First-principles data

| crystal | symmetry | functional | cell volume (36 atoms) [Å³] |
|---|---|---|---|
| C8H7SbO2 | P2_1 | r²SCAN+D3(BJ) | 423.1 |